Simulation summary

Q: What does r2SCAN+rVV10 give for Zr<sub>2</sub>AlSe<sub>6</sub> (space group P-1, No. 2)?
A: The cell volume is 1812 Å³ and the number of formula units Z is 8.

Task: estimate the PET-OMat-S (machine-learned potential) result for FeNaK<sub>3</sub>Cl<sub>6</sub> (space group R-3m, No. 166).
Answer: cell volume (hexagonal axes, 33 atoms) 989.8 Å³

Task: estimate the MACE-MPA-0 (machine-learned potential) result for CrCa<sub>2</sub>O<sub>4</sub> (space group I4/mmm, No. 139).
Answer: cell volume (14 atoms) 170.7 Å³

Q: What does DFT (r2SCAN) give for VNbO<sub>5</sub> (space group P4/n, No. 85)?
A: The cell volume is 184.4 Å³, the number of atoms in the cell is 14 and the volume per atom is 13.17 Å³.